We ran r²SCAN on α-MgPd₃ [I4/mmm] and found that its reflectivity for light of wavelength 450 nm is 59 %, its reflectivity for light of wavelength 550 nm is 61 %, its reflectivity for light of wavelength 633 nm is 63 % and its reflectivity for light of wavelength 650 nm is 63 %.

When NbWSiC₃ [P3m1] ((10-10) in-plane biaxial strain of +0.8%) is calculated with HSE06, the calculated band gap is 0.0 eV.

We ran r²SCAN on Zr₂TiNi₃PdAs₄ [Pm] and found that its occupation n_4d per Pd atom is 9.2, its DOS-weighted average of E − E_F over occupied Pd 4d states is -3.85 eV, its occupation n_4s per As atom is 1.6, its DOS-weighted average of E − E_F over occupied As 4s states is -12.18 eV, its occupation n_4p per As atom is 3.8 and its DOS-weighted average of E − E_F over occupied As 4p states is -4.32 eV.

We ran r2SCAN, from the Fermi surface on ScFe₆Al₆ [Immm] and found that its average plasma frequency is 3.37 eV.